We ran r2SCAN on a (100)-oriented surface of bismuth molybdenum oxide (Bi10Mo3O24) (#5) (outermost layer O, subsurface Bi and O, from the bulk band edges) and found that its CBM depth below vacuum is 3.47 eV. We ran r²SCAN+rVV10 on the (011) surface of MnF5 (P21) (ending in F over F and F, from the bulk band edges) (remark: The electron affinity lies outside the usual range, so it may be wrong) and found that its CBM depth below vacuum is 9.25 eV. When a (010)-oriented surface of barium aluminum sulfide (Ba2AlS4) (#2) (outermost layer Ba, subsurface Ba and 3 S, from the bulk band edges) is calculated with HSE06, the CBM depth below vacuum is 2.00 eV. When a (10-12)-oriented surface of strontium calcium vanadium fluoride (SrCaVF6) (#163) (outermost layer 2 F, subsurface F, from the bulk band edges) is calculated with r²SCAN+U, the CBM depth below vacuum is 1.44 eV.